Computed values

Compound  Space group  Theory  Result  experiment
O<sub>12</sub>PtY<sub>6</sub>  R-3, no. 148  DFT (r2SCAN)  vibrational entropy (50 K) 21 J/(mol K); vibrational entropy (100 K) 91 J/(mol K); vibrational entropy (200 K) 251 J/(mol K); vibrational entropy (298 K) 390 J/(mol K); vibrational entropy (600 K) 682 J/(mol K); vibrational entropy (1000 K) 916 J/(mol K)  -
NbWAu2  Pmmm  PBEsol+DMFT  electronic heat capacity coefficient γ 8.620 mJ/(mol K²)  -
SbZnZr<sub>4</sub>  P4/mcc, no. 124  DFT (r2SCAN)  energy above hull 102 meV/atom; cohesive energy 4.88 eV/atom; states at Fermi level 0.84 per eV per atom; unenhanced Sommerfeld coefficient 11.82 mJ/(mol K²); density 7.13 g/cm³; formation energy with spin-orbit coupling -0.417 eV/atom  -
CuGe<sub>2</sub>Rh  Pmc2<sub>1</sub>, no. 26  DFT (r2SCAN)  energy above hull 54 meV/atom; cohesive energy 4.50 eV/atom; states at Fermi level 0.28 per eV per atom; unenhanced Sommerfeld coefficient 2.68 mJ/(mol K²); density 8.66 g/cm³  -
Tl<sub>2</sub>Se (thallous selenide)  P-3m1, no. 164  r2SCAN+rVV10  energy above hull 15 meV/atom; cohesive energy 2.88 eV/atom; states at Fermi level 0.03 per eV per atom; unenhanced Sommerfeld coefficient 0.24 mJ/(mol K²); density 8.57 g/cm³; formation energy with spin-orbit coupling -0.348 eV/atom  Tl2Se (phase not stated): cohesive energy 2.37 eV per atom (heats of formation), density 9.05 g/cm³ (298 K), formation enthalpy -94.1 kJ/mol, or -0.325 eV/atom (298.15 K)
AlSe<sub>3</sub>Y  Cmc2<sub>1</sub>, no. 36  r2SCAN+rVV10  vibrational entropy (50 K) 24.0 J/(mol K); vibrational entropy (100 K) 66.0 J/(mol K); vibrational entropy (200 K) 131.5 J/(mol K); vibrational entropy (298 K) 176.0 J/(mol K); vibrational entropy (600 K) 260.0 J/(mol K); vibrational entropy (1000 K) 323.0 J/(mol K)  -
GaRhTi<sub>6</sub>  Amm2, no. 38  DFT (r2SCAN)  energy above hull 78 meV/atom; cohesive energy 4.89 eV/atom; states at Fermi level 0.71 per eV per atom; unenhanced Sommerfeld coefficient 13.44 mJ/(mol K²); density 5.87 g/cm³  -
AuInNiY  F-43m, no. 216  DFT (r2SCAN)  energy above hull 156 meV/atom; cohesive energy 4.15 eV/atom; states at Fermi level 0.57 per eV per atom; unenhanced Sommerfeld coefficient 5.40 mJ/(mol K²); density 10.01 g/cm³; formation energy with spin-orbit coupling -0.514 eV/atom  -
Al<sub>3</sub>PtSc<sub>3</sub>Si<sub>2</sub>  P-62m, no. 189  DFT (r2SCAN)  energy above hull 0.0 meV/atom; cohesive energy 5.14 eV/atom; states at Fermi level 0.41 per eV per atom; unenhanced Sommerfeld coefficient 8.64 mJ/(mol K²); density 5.04 g/cm³; formation energy with spin-orbit coupling -0.928 eV/atom  -
Cr4OF11  C2  r2SCAN+U  isochoric heat capacity (50 K) 34 J/(mol K); isochoric heat capacity (100 K) 120 J/(mol K); isochoric heat capacity (200 K) 251 J/(mol K); isochoric heat capacity (298 K) 315 J/(mol K); isochoric heat capacity (600 K) 374 J/(mol K); isochoric heat capacity (1000 K) 390 J/(mol K)  -
orthorhombic AlScMnS4  Imma, #74  DFT (r2SCAN)  isochoric heat capacity (50 K) 30.1 J/(mol K); isochoric heat capacity (100 K) 82.6 J/(mol K); isochoric heat capacity (200 K) 136.5 J/(mol K); isochoric heat capacity (298 K) 155.4 J/(mol K); isochoric heat capacity (600 K) 169.4 J/(mol K); isochoric heat capacity (1000 K) 172.9 J/(mol K)  -
Ce<sub>3</sub>K<sub>3</sub>S<sub>8</sub>Ti  R-3m, no. 166  r2SCAN+rVV10  energy above hull 63 meV/atom; cohesive energy 4.99 eV/atom; states at Fermi level 0.53 per eV per atom; unenhanced Sommerfeld coefficient 18.8 mJ/(mol K²); density 3.33 g/cm³  -